First-principles data

layered perovskite MgK2F4
functional: PBE0
conventional cell volume: 210.3 Å³
number of atoms in the cell: 14

A15 AuTi3
functional: HSE06
remark: in a magnetic state that probably isn't this functional's lowest, since another run in it finds one of lower formation energy
conventional cell volume: 130.9 Å³
number of formula units Z: 2

Bi2SbTe5 [P4/mmm, #123]
functional: r²SCAN+rVV10
conventional cell volume (8 atoms): 257.6 Å³

La3GeCl3 [I4132, #214]
functional: r²SCAN+rVV10
conventional cell volume: 1691 Å³
number of atoms in the cell: 56

VTaI6 [P-31m, #162]
functional: r²SCAN+rVV10
conventional cell volume (Z = 1): 285.4 Å³
volume per atom: 35.68 Å³

In4PBiSb2 [R3m, #160]
functional: PET-MAD-S 1.6 (machine-learned potential)
conventional cell volume (hexagonal axes): 799.2 Å³
number of formula units Z: 3

Al2CuAgTe4 [I-42m, #121]
functional: optB88-vdW
conventional cell volume: 472.6 Å³
number of formula units Z: 2
volume per atom: 29.54 Å³

MoHfN [P4/nmm, #129]
functional: r²SCAN+SOC
conventional cell volume (6 atoms): 78.77 Å³
volume per atom: 13.13 Å³

AgGeSb2 [Pm, #6]
functional: r²SCAN+rVV10
conventional cell volume (Z = 20): 2012 Å³
volume per atom: 25.15 Å³

PbMgSeTe [P2/m]
functional: PBEsol
conventional cell volume (8 atoms): 217.1 Å³

AgPtW [P4/nmm, #129]
functional: HSEsol
conventional cell volume (6 atoms): 93.38 Å³

LiSb3O4F2 [Amm2, #38]
functional: PBEsol+D3
conventional cell volume: 300.8 Å³
number of formula units Z: 2
volume per atom: 15.04 Å³

C26H24N2O4 [P-1]
functional: r²SCAN+rVV10
conventional cell volume: 501.2 Å³
number of formula units Z: 1

AlNiIrTi [P4mm, #99]
functional: PBEsol
conventional cell volume (Z = 1): 53.13 Å³

PtFe2Co3 [P3m1, #156]
functional: MACE-MPA-0 (machine-learned potential)
conventional cell volume (6 atoms): 75.07 Å³
volume per atom: 12.51 Å³

Zn2CaAs2 [P-3m1, #164]
functional: r2SCAN
conventional cell volume: 104.1 Å³
number of atoms in the cell: 5

PdSrTeO6 [P312, #149]
functional: r2SCAN
conventional cell volume: 126.7 Å³
number of formula units Z: 1
volume per atom: 14.08 Å³

CaCu3B [P-6m2]
functional: vdW-DF-C09
conventional cell volume: 69.12 Å³
number of formula units Z: 1

ordered Cd2PtIn0.5Al0.5 [P-6m2, #187]
functional: SG4
conventional cell volume (8 atoms): 152.3 Å³

RuNi [P4/mmm, #123]
functional: PBEsol
conventional cell volume: 23.83 Å³
number of formula units Z: 1

Mn2PCl [P4mm, #99]
functional: rev-vdW-DF2
conventional cell volume: 76.45 Å³
number of formula units Z: 1
volume per atom: 19.11 Å³

In4P3As [Amm2, #38]
functional: GFN1-xTB (tight binding)
conventional cell volume: 430.6 Å³
number of formula units Z: 2

AlVB [Cmcm, #63]
functional: r2SCAN
conventional cell volume: 130.0 Å³
number of formula units Z: 4

Hf3SnO8 [P-43m]
functional: r²SCAN+SOC
conventional cell volume (Z = 1): 132.5 Å³

Pt3Sn2S5Se5 [P3m1, #156]
functional: rev-vdW-DF2
conventional cell volume: 322.8 Å³
number of formula units Z: 1
volume per atom: 21.52 Å³

rock-salt InN
functional: MACE-MPA-0 (machine-learned potential)
conventional cell volume: 103.5 Å³
number of formula units Z: 4
volume per atom: 12.93 Å³

SrS [P63/mmc, #194]
functional: MACE-MPA-0 (machine-learned potential)
conventional cell volume: 111.5 Å³
number of atoms in the cell: 4

Fe6BGe2 [P-62m, #189]
functional: SevenNet-0 (machine-learned potential)
conventional cell volume: 100.6 Å³
number of formula units Z: 1

Pd3Hf [Pm-3m, #221]
functional: r2SCAN
conventional cell volume (Z = 1): 63.10 Å³
volume per atom: 15.77 Å³

PtK2P2 [Cmcm, #63]
functional: r²SCAN+rVV10
conventional cell volume: 514.2 Å³
number of formula units Z: 4

LaPtPdAu [Pmmm]
functional: TPSS
conventional cell volume: 77.38 Å³
number of formula units Z: 1
volume per atom: 19.34 Å³

2H-InCuO2 [P63/mmc, #194]
functional: LDA
conventional cell volume (8 atoms): 105.1 Å³
volume per atom: 13.14 Å³